[RPBE] KCuSn3 [I4mm] (remark: +3.80 eV on another face): adsorption energy of atomic carbon at the GGA-RPBE level = 4.07 eV